DFT results

Q: What does r2SCAN+rVV10 give for amorphous C80H20 at 2.340 g/cm³ (remark: a learned potential made the glass)?
A: The Young's modulus E is 298 GPa, the mean coordination is 3.30, the average distance between bonded atoms is 1.474 Å, the formation energy is 0.399 eV atom⁻¹ and the mean normal stress (positive in compression) is 5.3 GPa.

Task: estimate the r2SCAN+rVV10 result for non-crystalline C-H (7 at.% H, balance C, ρ = 2.308 g/cm³) (remark: a learned potential made the glass).
Answer: Young's modulus E 299 GPa, mean coordination 3.16, average distance between bonded atoms 1.451 Å, formation energy 0.538 eV atom⁻¹ and mean normal stress (positive in compression) 1.0 GPa

Q: What does r2SCAN+rVV10 give for non-crystalline Si–C (46 at.% Si and 54 at.% C, ρ = 2.598 g/cm³) (remark: a learned potential made the glass)?
A: The Young's modulus E is 246.033 GPa, the average distance between bonded atoms is 1.909 Å, the formation energy is 0.271 eV atom⁻¹ and the mean normal stress (positive in compression) is -11.551 GPa.